DFT results

P42/nmc Zn3P2(100) on P42/mnm SnO2(100) | r2SCAN+rVV10 | interface separation energy: 1.03 J/m2 | closest atomic contact across the interface: 1.67 Å | dipole potential step across the interface: -1.12 eV
Sn2GeC5 (Amm2) | TASK | calculated energy gap: 0.00 eV
V3S (I-42m) | r2SCAN | plasma energy ħω_p along a: 1.7 eV | plasma frequency ω_p along c: 2.4 eV
LiPdIO6 (P-31c) | r2SCAN shifted to the HSE06 gap | RI at 589 nm (polarization ⊥ c): 2.47 | n_c(589 nm): 2.09
Y4Al2O9 (P2_1/c), Al(i), in the growth that favours it most | r2SCAN with HSE06 band edges (remark: further charges may be stable) | formation energy (charge +3, Fermi level at VBM): -11.00 eV | formation energy (charge +1, Fermi level at VBM): -1.64 eV | formation energy (charge 0, Fermi level at VBM): 3.85 eV | formation energy (charge -1, Fermi level at VBM): 9.48 eV | formation energy (charge -2, Fermi level at VBM): 15.21 eV | formation energy (charge -3, Fermi level at VBM): 20.75 eV
ordered Zr0.5Ti0.5Te2 (P2/m) | r2SCAN+rVV10 | stiffness matrix element C44: 15.5 GPa | stiffness matrix element C55: 15.2 GPa | stiffness matrix element C66: 29.4 GPa | stiffness matrix element C15: 5.2 GPa | stiffness matrix element C25: -5.0 GPa | stiffness matrix element C35: -0.1 GPa
ZrTa8Nb2 (C2/m) | r2SCAN | worst-axis ρ_0λ: 8.06 ×10⁻¹⁶ Ω m²
Ti3Au4Al (I4/mmm) | r2SCAN | principal EFG component V_zz at the Al site: 1.43 ×10²¹ V/m² | quadrupole asymmetry parameter for aluminum: 0.00 | modulus of the aluminum nuclear quadrupole coupling e²Qq/h: 5.08 MHz | highest pure quadrupole resonance frequency of aluminum: 1.52 MHz
TiVIr6 (P4/mmm) | r2SCAN | reflectivity (450 nm): 68 % | reflectivity (550 nm): 65 % | reflectivity (633 nm): 65 % | reflectivity (650 nm): 64 %
Y-CsSnI3 | r2SCAN+rVV10 | stiffness matrix element C44: 9.7 GPa | stiffness matrix element C55: 7.9 GPa | stiffness matrix element C66: 11.3 GPa
amorphous Zn78Sn22 oxide | r2SCAN with HSE06's shift (remark: a learned potential made the glass) | RI at 633 nm: 2.091
Cs6OS2 (P-3m1) | DD-RSH-CAM | calculated energy gap: 4.05 eV
CrCoAl12 (Amm2) | r2SCAN (remark: metallic, and in good metals electrons carry most of the heat) | K/G: 1.60 | v_l: 7.58 km/s | shear wave velocity: 4.43 km/s | average sound velocity: 4.91 km/s | Debye temperature (Θ_D): 593 K | theoretical minimum κ_L: 1.5 W/(m K)
Hf0.259Zr0.741Se2 (P-3m1), random substitutional alloy | HSE06 | calculated E_g (with SOC): 0.84 eV | calculated min. direct E_g (sampled k-points): 1.89 eV | calculated bandgap bowing coefficient b: 0.08 eV
SrCuAs (P63/mmc), Li on Sr's site, in the growth that favours it most | r2SCAN with HSE06 band edges | formation energy (charge 0, Fermi level at VBM): 0.29 eV | formation energy (charge -1, Fermi level at VBM): 0.29 eV
Mn2GeAl (P4/mmm) | PBEsol+SOC | magnetization M: 0.63 Bohr magnetons per atom
CaRhIn4 (Pmma) | r2SCAN+SOC (remark: The undoped crystal's own electrons and holes change the coefficient by 10 μV/K or more up to 10²¹ per cm³ at 300 K, up to 10²¹ at 600 K and up to 10²¹ at 900 K, and the second set's often at heavier doping and lower temperature too. Those values, of which some even have their sign reversed, hang on the overlap, and on giving electrons and holes the same relaxation time. HSE06 gives these bands no gap) | n_i(300 K): 3.5e+21 per cm³ | n_i(600 K): 3.5e+21 per cm³ | n_i(900 K): 3.5e+21 per cm³
CrNi8Ir2 (C2/m), 193Ir Mössbauer resonance | r2SCAN | isomer shift at Ir nuclei with respect to a metallic Ir absorber: 0.86 mm/s
RbGdHgS3 (Cmcm) | r2SCAN+rVV10 | avg. Bader charge (Rb): 0.84 e | avg. Bader charge (Gd): 1.94 e | avg. Bader charge (Hg): 0.37 e | avg. Bader charge (S): -1.05 e
CsRhMo2O8 (P-3m1) | r2SCAN | formation energy: -1.92 eV per atom
ordered GaTe0.5Se0.5(11-20) slab (R3m) | r2SCAN | E_surf: 0.55 J/m2
Bi2MgTe4 (R-3m), electrons | r2SCAN+SOC (remark: The undoped crystal's own electrons and holes change the coefficient by 10 μV/K or more up to 10¹⁹ per cm³ at 600 K and up to 10¹⁹ at 900 K, and the second set's often at heavier doping and lower temperature too. Those values hang on the gap, and on giving electrons and holes the same relaxation time. r2SCAN usually makes a gap too narrow. HSE06 gives these bands a gap of 0.32 eV) | (PF/τ)_max (300 K, abs(S) ≥ 100 μV/K): 2.3 ×10¹⁰ W/(m K² s) | (PF/τ)_max (600 K, abs(S) ≥ 100 μV/K): 6.4 ×10¹⁰ W/(m K² s) | (PF/τ)_max (900 K, abs(S) ≥ 100 μV/K): 17 ×10¹⁰ W/(m K² s)
NaYO2 (P6_3/mmc), +2% uniaxial strain along [11-20], other dimensions held | r2SCAN | lowest optical phonon frequency at Γ (imaginary shown as negative): 29.67 cm⁻¹ | mean high-frequency relative permittivity: 3.336 | directionally averaged long-wavelength refractive index: 1.826
Hf2TiN (Immm) | PBEsol | lowest optical phonon frequency at Γ (imaginary shown as negative): 131.1 cm⁻¹